Calculations on Sc2Pt2Ag (P4/mbm) with r²SCAN yield an energy above hull of 54 meV/atom, a cohesive energy of 5.46 eV/atom, a states at Fermi level of 0.64 per eV per atom, an unenhanced Sommerfeld coefficient of 7.60 mJ/(mol K²), a density of 10.55 g/cm³ and a formation energy with spin-orbit coupling of -0.979 eV/atom. Calculations on YbY2RhPd2Pb3 (Amm2) with r²SCAN yield an energy above hull of 3 meV/atom, a cohesive energy of 4.37 eV/atom, a states at Fermi level of 0.85 per eV per atom, an unenhanced Sommerfeld coefficient of 18.00 mJ/(mol K²), a density of 10.66 g/cm³ and a formation energy with spin-orbit coupling of -0.785 eV/atom. Calculations on BaC8 (Fddd) with r²SCAN yield an energy above hull of 0.0 meV/atom, a cohesive energy of 7.11 eV/atom, a states at Fermi level of 0.19 per eV per atom, an unenhanced Sommerfeld coefficient of 3.96 mJ/(mol K²) and a density of 3.50 g/cm³. Calculations on MgFeGe (P4/nmm) with r²SCAN yield an energy above hull of 43 meV/atom, a cohesive energy of 3.58 eV/atom, a states at Fermi level of 0.41 per eV per atom, an unenhanced Sommerfeld coefficient of 2.91 mJ/(mol K²) and a density of 5.28 g/cm³. With r²SCAN, we obtain for Pd2PtCu2 (Cmmm) an energy above hull of 83 meV/atom, a cohesive energy of 4.38 eV/atom, a states at Fermi level of 0.72 per eV per atom, an unenhanced Sommerfeld coefficient of 8.50 mJ/(mol K²), a density of 12.67 g/cm³ and a formation energy with spin-orbit coupling of -0.039 eV/atom. With r²SCAN, we obtain for SrPdAl6 (P4/mmm) an energy above hull of 0.0 meV/atom, a cohesive energy of 3.86 eV/atom, a states at Fermi level of 0.24 per eV per atom, an unenhanced Sommerfeld coefficient of 4.64 mJ/(mol K²) and a density of 3.70 g/cm³. Calculations on Bi2CuTiS5 (Cmc2_1) with r2SCAN+rVV10 yield an energy above hull of 95 meV/atom, a cohesive energy of 3.98 eV/atom, a states at Fermi level of 0.30 per eV per atom, an unenhanced Sommerfeld coefficient of 6.39 mJ/(mol K²), a density of 6.23 g/cm³ and a formation energy with spin-orbit coupling of -0.660 eV/atom. With r²SCAN, we obtain for Sr2LaPt4Sn3 (P-4m2) an energy above hull of 75 meV/atom, a cohesive energy of 4.91 eV/atom, a states at Fermi level of 0.45 per eV per atom, an unenhanced Sommerfeld coefficient of 10.5 mJ/(mol K²), a density of 9.71 g/cm³ and a formation energy with spin-orbit coupling of -0.878 eV/atom.